trigonal MnZnS2 (space group P3m1, #156) by HSE06 (remark: not the ground state) => net moment 5.0 μB/formula unit
orthorhombic K2CuMnF6 (space group Cmc21, #36) by r2SCAN+U => net moment 4.0 μB/formula unit
orthorhombic W2VSnS8 (space group Imm2, #44) by r2SCAN+D3(BJ) (remark: another spin order may be lower) => net moment 1.25 μB/formula unit
tetragonal Co4B2H (space group I-42m, #121) by r2SCAN (remark: the magnetic order is undecided) => net moment 0.00 μB/formula unit
tetragonal NaCrPO4 (space group P42/m, #84) by r2SCAN+U => net moment 0.00 μB/formula unit
rhombohedral Ag2Ta4O11 (space group R-3c, #167) by r2SCAN => net moment 0.00 μB/formula unit
monoclinic MnSbSe4 (space group C2/m, #12) by r2SCAN+rVV10 (remark: the magnetic order is undecided) => net moment 0.00 μB/formula unit
MgPd2Zn (space group P4/mmm) by PBEsol => net moment 0.00 μB/formula unit
orthorhombic Fe5Pt6Cu (space group Cmmm, #65) by r2SCAN => net moment 18.80 μB/formula unit
monoclinic Be3Bi2P4 (space group P21/m, #11) by r2SCAN+rVV10 => net moment 0.00 μB/formula unit
trigonal La2Yb3Br12 (space group P-3, #147) by PBE => net moment 0.00 μB/formula unit
monoclinic Sr2Sc2O5 (space group C2/m, #12) by r2SCAN => net moment 0.00 μB/formula unit
monoclinic titanium(III) metaphosphate (space group Cc, #9) by r2SCAN+U => net moment 1.00 μB/formula unit
crednerite (CuMnO2) by vdW-DF-cx (remark: in its own antiferromagnetic order) => net moment 0.00 μB/formula unit
orthorhombic K2AgVSe4 (space group Fddd, #70) by r2SCAN+rVV10 => net moment 0.00 μB/formula unit
CsPbBr3 (space group P4/mbm) by r2SCAN+rVV10 => net moment 0.00 μB/formula unit